Within PET-OMat-S (machine-learned potential), AuPd2Lu2YMg3 (Amm2) is found to have a cell volume V (Z = 2) of 388.9 Å³ and a volume per atom of 21.60 Å³.

gamma-Fe was studied in PET-OMat-S (machine-learned potential) (remark: not the ground state), where its cell volume V equals 41.33 Å³ and its number of atoms in the cell equals 4.

Within PBEsol, ZrNi8 (I4/mmm) is found to have a cell volume V (Z = 2) of 204.6 Å³ and a volume per atom of 11.37 Å³.

Zn5Ag2Mg3 (P-1) was studied in r²SCAN, where its cell volume V equals 333.0 Å³ and its number of formula units Z equals 2.

Within r²SCAN, ThGeSe (I4/mmm) is found to have a cell volume V (Z = 4) of 291.0 Å³ and a volume per atom of 24.25 Å³.

PtSbAs (P213) was studied in r²SCAN, where its cell volume V (12 atoms) equals 245.4 Å³.

Within HSEsol, double perovskite MgBa2TeO6 is found to have a cell volume V of 521.6 Å³ and a number of formula units Z of 4.

Within PBE, SnPdAuBi (P3m1) is found to have a cell volume V (4 atoms) of 94.24 Å³.

sphalerite-type CdSe was studied in HSE06, where its cell volume V equals 232.4 Å³ and its number of formula units Z equals 4.

Within r²SCAN, SnSr3S4 (Pmmm) is found to have a cell volume V of 215.8 Å³, a number of formula units Z of 1 and a volume per atom of 26.98 Å³.

Within r²SCAN, NbInF5 (Imma) is found to have a cell volume V (Z = 4) of 537.3 Å³.

Within r²SCAN, SnPb5S6 (P4/mmm) is found to have a cell volume V of 316.0 Å³ and a number of formula units Z of 1.

Within MACE-MPA-0 (machine-learned potential), Si5Ge3 (P-43m) is found to have a cell volume V of 171.0 Å³ and a number of formula units Z of 1.

Within MACE-MPA-0 (machine-learned potential), KRbAs2F12 (P-1) is found to have a cell volume V of 266.1 Å³, a number of formula units Z of 1 and a volume per atom of 16.63 Å³.

Zn2Sn3Te5 (R-3m) was studied in PBEsol, where its cell volume V (hexagonal axes) equals 823.4 Å³ and its number of formula units Z equals 3.

Within PBE, Al3BSb4 (P-43m) is found to have a cell volume V (8 atoms) of 215.6 Å³.

AlAgZr (P-6m2) was studied in MACE-MPA-0 (machine-learned potential), where its cell volume V (Z = 1) equals 56.58 Å³.

MoB-type WB was studied in r2SCAN+rVV10, where its cell volume V (16 atoms) equals 164.6 Å³ and its volume per atom equals 10.29 Å³.

ScCsSe2 (R-3m) was studied in r2SCAN+rVV10, where its cell volume V (hexagonal axes, 12 atoms) equals 344.6 Å³.

Within r²SCAN, Al3ScC3 (P63/mmc) is found to have a cell volume V (Z = 2) of 162.1 Å³.

Ti2ZnB2 (Cmmm) was studied in r²SCAN, where its cell volume V (Z = 2) equals 111.3 Å³ and its volume per atom equals 11.13 Å³.

CuSr2LiAs2 (P-6m2) was studied in PBEsol, where its cell volume V equals 133.6 Å³, its number of formula units Z equals 1 and its volume per atom equals 22.27 Å³.

Within HSE06+D3(BJ), Pt3S3TeSe2 (Cm) is found to have a cell volume V (18 atoms) of 344.7 Å³.

Within r2SCAN+rVV10, Cd4KP3 (P4/mmm) is found to have a cell volume V (Z = 1) of 194.6 Å³.